Calculated properties

compound; symmetry; theory; me* (DOS) [m_e]; effective density of states in the conduction band at 300 K [cm⁻³]; energy separation to the next conduction band of the same spin [eV]; mh* [m_e]; mh* (DOS) [m_e]; effective DOS Nv (T = 300 K) [cm⁻³]
monoclinic AmRbCl6; C2/m, No. 12; r2SCAN+rVV10; 5.5; 3.2e+20; 0.08; 3.5; 6.7; 4.3e+20